Simulation summary

AgF (P6̄m2) by DFT (r2SCAN) => ΔE_hull 15 meV atom⁻¹, E_coh 3.02 eV atom⁻¹, mass per unit volume 7.43 g/cm³ [expt.: AgF (NaCl type, Fm-3m): cohesive energy 135.5 kcal/mol; AgF (rock salt (B1), Fm-3m): density 7.076 g/cm³]
NiMnO(BO₃) (Pc) by r2SCAN+U => ΔE_hull 8 meV atom⁻¹, mass per unit volume 4.68 g/cm³
BaZnSiS4 (Fdd2) by r2SCAN+rVV10 => ΔE_hull 3 meV atom⁻¹, E_coh 4.41 eV atom⁻¹, mass per unit volume 3.47 g/cm³
ErWB₄ (Pbam) by DFT (r2SCAN) (remark: 4f levels left out) => ΔE_hull 0.0 meV atom⁻¹, mass per unit volume 10.47 g/cm³, SOC-corrected formation energy -0.653 eV atom⁻¹
Cu3(CO3)2(OH)2 (P21/c) by r2SCAN+U => ΔE_hull 0.0 meV atom⁻¹, mass per unit volume 3.77 g/cm³ [expt.: density 3.8 g/cm³ (azurite, specific gravity)]
CrCm₂N₄ (Pnma) by DFT (r2SCAN) => ΔE_hull 0.0 meV atom⁻¹, E_coh 5.51 eV atom⁻¹, mass per unit volume 10.62 g/cm³, total magnetic moment 0.00 μB per formula unit, SOC-corrected formation energy -1.180 eV atom⁻¹
Ba₂MnTiS₆ (R3̄m) by DFT (r2SCAN) => ΔE_hull 55 meV atom⁻¹, E_coh 4.64 eV atom⁻¹, mass per unit volume 4.22 g/cm³
C₂₄H₃₈N₄NiO₄P₂S₄ (P1̄) by r2SCAN+rVV10 => ΔE_hull 173 meV atom⁻¹, E_coh 4.50 eV atom⁻¹, mass per unit volume 1.44 g/cm³
CrTaO₄ (C2/m) by r2SCAN+U => ΔE_hull 16 meV atom⁻¹, mass per unit volume 6.58 g/cm³, SOC-corrected formation energy -2.855 eV atom⁻¹
Rb₂PaI₅Cl (I4mm) by r2SCAN+rVV10 => ΔE_hull 29 meV atom⁻¹, E_coh 3.48 eV atom⁻¹, mass per unit volume 4.56 g/cm³, SOC-corrected formation energy -1.567 eV atom⁻¹
ZnPH (Cc) by DFT (r2SCAN) => ΔE_hull 67 meV atom⁻¹, E_coh 2.53 eV atom⁻¹, mass per unit volume 3.26 g/cm³
Sr₂Ca₂BiSbO (I4mm) by r2SCAN+rVV10 => ΔE_hull 1 meV atom⁻¹, E_coh 4.22 eV atom⁻¹, mass per unit volume 5.13 g/cm³, SOC-corrected formation energy -1.852 eV atom⁻¹